## K6LiFe24S26Cl [Pmm2]
r2SCAN + spin-orbit coupling results
magnetic anisotropy constant K: 0.13 MJ/m³
magneto-crystalline anisotropy energy E_MCA: 0.040 meV per magnetic atom